Computed values

According to B3LYP, lead sesquioxide (space group P2₁/c) has a calculated electronic band gap of 2.33 eV.

According to r²SCAN, FeMnAs₄ (space group P2/m) has a K0 of 101 GPa.

At the r²SCAN+rVV10 level, MgAgCsBr₄ (space group P2₁/m) shows an energy offset between the first and second valence bands of 0.24 eV.

According to r²SCAN, Be₈PtTi₃ (space group R3m) has a Be–Be nearest-neighbor distance of 2.21 angstrom, a Pt–Be nearest-neighbor distance of 2.60 angstrom and a Ti–Be nearest-neighbor distance of 2.60 angstrom.

At the r²SCAN+rVV10 level, R-3m RbErO2(0001) on P-3m1 PtS2(0001) shows a work of separation W_sep of 0.417 J m-2, a minimum interfacial distance of 3.56 angstrom and an interface dipole barrier of -3.52 eV.

At the PBEsol level, AlNiSr₂ (space group R3m) shows a lowest ω_opt(Γ) (< 0 if imaginary) of 67.28 cm-1.

According to r²SCAN+rVV10 with HSE06 band edges, the cadmium vacancy in Cd₂HgS₃ (space group Cmc2₁) has a number of unpaired electrons per defect of charge +4 of 0.00, a number of unpaired electrons per defect of charge +3 of 1, a number of unpaired electrons per defect of charge +2 of 0.00, a number of unpaired electrons per defect of charge 0 of 0.00 and a number of unpaired electrons per defect of charge -2 of 0.00.

At the r²SCAN level, Sr2NiRh (space group R3m) shows a volume per atom of 30.8 Å³/atom.

According to r²SCAN, Zn₆Ni₆Sr (space group Immm) has a ⟨q_Bader⟩(Sr) of 1.29 e, a ⟨q_Bader⟩(Ni) of -0.34 e and a ⟨q_Bader⟩(Zn) of 0.12 e.

At the r²SCAN level, AlFe₂Si (space group P4/mmm) shows a lightness (L*) of 75, a color parameter b* of 4 and a chroma in the CIE L*a*b* colour space of 5.

At the r²SCAN level, Ta₄Sr₅O₁₅ (space group P3̄c1) shows a phonon cutoff frequency of 876 cm-1, an average phonon wavenumber of 324 cm-1, a Debye temperature ΘD based on the mean phonon frequency ⟨ω⟩ of 621 K, a width of the widest forbidden frequency range between phonon bands of 51 cm-1, a ZPE of 60.2 meV atom⁻¹ and a specific heat capacity at constant volume cV (T = 298 K) of 0.339 kJ/(kg K).

At the r²SCAN level, SrMg2AgAu4 (space group R-3m) shows a Mg–Au nearest-neighbor distance of 2.72 angstrom, an Ag–Au nearest-neighbor distance of 2.76 angstrom and a Sr–Au nearest-neighbor distance of 3.27 angstrom.

According to r²SCAN, Bi₄Sr₃O₉(0 0 1) surface (space group Cc) has an E_surf of 0.55 J m-2.

At the r²SCAN+rVV10 shifted to the HSE06 gap level, PaLaKS₄ (space group Imma) shows a calculated onset energy in excess of the band gap Eg of 0.08 eV, a photon energy at which the direct absorption coefficient reaches 10 μm⁻¹ of 4.51 eV, a linear absorption coefficient (direct transitions, 589 nm) of 2.4 per μm and a theoretical maximum power conversion efficiency of a 0.5 μm thick solar cell from direct absorption of 19.0 %.

According to r²SCAN+U, MnSrSeO₆(0001) surface (space group P312) (half a layer of Sr termination above 3 O, from the bulk band edges) has a surface electron affinity (EA) of 0.97 eV.

At the r²SCAN+rVV10 level, rhombohedral Bi₂Te₂S(0001) covered by cubic CdSe(111)A shows a work of separation W_sep of 0.35 J m-2 and a minimum interfacial distance of 3.22 angstrom.

According to r²SCAN, PtSnHf₂S₈ (space group C2/m) has a volume per atom of 22.5 Å³/atom.

According to r²SCAN with HSE06 band edges, Ca5Ga2As6 (space group Pbam) has a p-type limit of EF − EV of -0.77 eV and an n-type doping limit below the CBM of -0.34 eV.

At the r²SCAN+rVV10 level, C₁₀H₈ClN₃O₄ (space group P1̄) shows an E_hull of 403 meV atom⁻¹, an E_coh of 4.92 eV/atom and a theoretical density of 1.69 g/cm3.

According to HSE06, Rb₅PSe₄F₂ (space group Amm2) has a calculated smallest direct band-gap energy Eg,dir of 2.71 eV and a calculated band-gap energy (incl. SOC) of 2.69 eV.

According to vdW-DF-cx, cadmium chloride (space group R3̄m) has a formation energy from the elements of -1.23 eV/atom. Experimentally, it has a formation enthalpy of -93.6 kcal/mol (CdCl2 type, 298 K).

At the r²SCAN level, Tb₃SbO₇ (space group Cmcm) shows a m*_DOS (electrons) of 0.54 m_0, an effective conduction band density of states (300 K) of 9.9e+18 cm^-3, an energy offset of the second conduction band from the first of 1.46 eV, an effective mass of a hole (m*h) of 1.6 m_0, a DOS effective mass m*_DOS (holes) of 1.9 m_0 and an effective density of states in the valence band at room temperature of 6.6e+19 cm^-3.

According to r²SCAN, Sn₂PtSr (space group Immm) has a DOS at EF of 0.35 per eV per atom.

According to r²SCAN+rVV10, SnBi₄S₇ (space group P3̄m1) has a ratio of bulk modulus to shear modulus of 1.67, a longitudinal wave speed cL of 3.27 km s⁻¹, a transverse wave speed cT of 1.89 km s⁻¹, an average sound speed v_avg of 2.09 km s⁻¹, a Debye temp. of 211 K and a minimal lattice thermal conductivity (k_min) of 0.45 W/m·K.